{"formula": "LiOsWO6", "sg": "#60", "xc": "r²SCAN", "maximum on-site magnetic moment [μ_B]": 1.06, "saturation magnetization [T]": 0.00, "min(E_non-FM) − EFM [meV per magnetic atom]": -259}
{"formula": "Ni3H", "sg": "P6322", "xc": "r²SCAN", "maximum on-site magnetic moment [μ_B]": 0.59, "saturation magnetization [T]": 0.57, "magnitude of the spin polarisation of the Fermi-level density of states [%]": 73, "min(E_non-FM) − EFM [meV per magnetic atom]": 12}
{"formula": "MnTaO2N", "sg": "#9", "xc": "r²SCAN", "maximum on-site magnetic moment [μ_B]": 4.02, "saturation magnetization [T]": 0.00, "min(E_non-FM) − EFM [meV per magnetic atom]": -62}
{"formula": "NaGdTi2O6", "sg": "Pmn21", "xc": "r2SCAN+U", "remark": "the magnetic order is undecided", "maximum on-site magnetic moment [μ_B]": 6.87, "saturation magnetization [T]": 0.73, "min(E_non-FM) − EFM [meV per magnetic atom]": 0.0}